Calculated properties

| Compound | Symmetry | Theory | Result |
|---|---|---|---|
| tetragonal AlCH | P4/nmm, No. 129 | r2SCAN+rVV10 | unit cell volume (Z = 2) 65.16 Å³ |
| tetragonal platinum(II) sulfide (PtS) | P4$_{2}$/m, No. 84 | GFN1-xTB (tight binding) | unit-cell volume (16 atoms) 284.6 Å³ |